Calculated properties

Calculations on Ge2 Pb1 Rb2 S6 (#15) with r2SCAN+rVV10 yield a volume of the conventional unit cell of 1232 Å³ and a number of formula units Z of 4.
With r2SCAN+U+rVV10, we obtain for F7 La1 V1 (#2) a cell volume V of 522.7 Å³ and a number of formula units Z of 4.
Calculations on Hg1 Ir2 O4 (#227) with r²SCAN yield a volume of the conventional unit cell (56 atoms) of 725.8 Å³.
With GGA-PBEsol, we obtain for As2 Cu25 Se10 (#1) a unit cell volume of 581.6 Å³ and a number of atoms in the cell of 37.
With GGA-PBEsol, we obtain for Cu1 Y2 Zn1 (#225) a volume of the conventional unit cell of 327.8 Å³ and a number of atoms in the cell of 16.
Calculations on ordered Zn0.75Cd0.25S (#221) with GGA-PBEsol yield a conventional cell volume of 135.7 Å³, a number of atoms in the cell of 8 and a volume per atom of 16.96 Å³.
With r²SCAN, we obtain for Lu2 Sb1 Zn1 (#38) a volume of the conventional unit cell of 188.2 Å³ and a number of atoms in the cell of 8.
Calculations on Cd1 Hg2 S2 Se1 (#36) with PET-OMat-S (machine-learned potential) yield a unit-cell volume (24 atoms) of 670.7 Å³ and a volume per atom of 27.94 Å³.
With PET-OMAD-S (machine-learned potential), we obtain for Au1 Ba1 O2 (#12) a cell volume (Z = 4) of 282.3 Å³.
Calculations on K1 S1 Sc1 Te1 (#25) with revPBE yield a volume of the unit cell (Z = 1) of 152.2 Å³.
With r2SCAN+rVV10, we obtain for SnTe (Pm-3m) a volume of the unit cell of 57.30 Å³ and a number of formula units Z of 1.
Calculations on Al4P3As (Amm2) with PET-OMAD-S (machine-learned potential) yield a conventional cell volume of 336.6 Å³, a number of atoms in the cell of 16 and a volume per atom of 21.04 Å³.